With r2SCAN meta-GGA, we obtain for Ag2Ga5Al5 (C2/m) a states at the Fermi level of 0.31 per eV per atom. Calculations on V5FeRu4 (P4/mmm) with r2SCAN meta-GGA yield a states at the Fermi level of 1.08 per eV per atom. Calculations on As4Ni3PdSr2 (P-4m2) with r2SCAN meta-GGA yield a states at the Fermi level of 0.59 per eV per atom. Calculations on Ca2PtSn2 (C2/m) with r2SCAN meta-GGA yield a states at the Fermi level of 0.35 per eV per atom. Calculations on Pd8Si2P (C2/m) with r2SCAN meta-GGA yield a states at the Fermi level of 0.30 per eV per atom. With r2SCAN meta-GGA, we obtain for InPd9Sc2 (P4/mmm) a states at the Fermi level of 0.59 per eV per atom. With r2SCAN+U, we obtain for O19P2W5 (P21) a states at the Fermi level of 0.066 per eV per atom. With r2SCAN meta-GGA, we obtain for Cu2FS (Imma) a states at the Fermi level of 0.45 per eV per atom.